Computed values

Bi4SeS (P3m1) was studied in LDA, where its volume of the conventional unit cell (12 atoms) equals 345.0 Å³.
Within r²SCAN, AlSc₃Te₆ (R3̄) is found to have a volume of the unit cell (hexagonal axes, Z = 3) of 876.6 Å³.
HfZr2S2Se2Te2 (C2) was studied in r2SCAN+D3(BJ), where its conventional cell volume (18 atoms) equals 488.1 Å³.
Within PBEsol, NbLaPO (P4/nmm) is found to have a unit-cell volume of 146.3 Å³, a number of atoms in the cell of 8 and a volume per atom of 18.29 Å³.
Within r2SCAN+rVV10, TlUSe3 (C2/m) is found to have a unit cell volume of 620.6 Å³ and a number of formula units Z of 4.
Li₃PO₄ (P4̄3m) was studied in MS0, where its unit cell volume (Z = 1) equals 74.72 Å³.
Within r²SCAN, HfNi₂Ge₂ (P4/nmm) is found to have a unit cell volume of 144.3 Å³ and a number of atoms in the cell of 10.
Within r²SCAN, Sn₂Cs₂Cl₅I (Amm2) is found to have a conventional cell volume of 753.8 Å³ and a number of formula units Z of 2.
Ni₂SeO₃F₂ (Pnma) was studied in r2SCAN+U, where its unit-cell volume (Z = 4) equals 372.8 Å³.
Within PBEsol, B3 AlAs is found to have a conventional cell volume (Z = 4) of 183.4 Å³.
GaNi₂Sc (Fm3̄m) was studied in LDA, where its unit-cell volume equals 204.6 Å³, its number of atoms in the cell equals 16 and its volume per atom equals 12.79 Å³.
Within r²SCAN, In3GaAsSb3 (Pm) is found to have a unit cell volume of 255.5 Å³ and a number of formula units Z of 1.
Within PBEsol, GaAgPd₂ (P4/mmm) is found to have a cell volume of 59.38 Å³, a number of atoms in the cell of 4 and a volume per atom of 14.85 Å³.
Within SevenNet-l3i5+D3(BJ) (machine-learned potential), Au₃Li₂NaC₆ (R32) is found to have a volume of the unit cell (hexagonal axes) of 598.3 Å³ and a number of atoms in the cell of 36.
GeTeSe (Pna2₁) was studied in r2SCAN+rVV10, where its unit cell volume (Z = 4) equals 362.3 Å³.
Within PET-OMat-S (machine-learned potential), KAlSTe (Pmm2) is found to have a unit cell volume (4 atoms) of 131.7 Å³.